DFT results

Task: estimate the GFN1-xTB (tight binding) result for SnSi2Ge2 [Cm] (at 1.5 GPa) (remark: without LO-TO splitting).
Answer: highest zone-center phonon 386 cm-1

Task: estimate the r²SCAN result for Bi3GaO6 [Cmc2_1] (remark: has imaginary modes; without LO-TO splitting).
Answer: highest zone-center phonon 634 cm-1

Q: What does PBEsol give for BaCaAg4Si4 [Cmmm] (remark: without LO-TO splitting)?
A: The highest zone-center phonon is 407 cm-1.

Q: What does r²SCAN give for Ge2Si5Sn [P3m1] (remark: without LO-TO splitting)?
A: The highest zone-center phonon is 479 cm-1.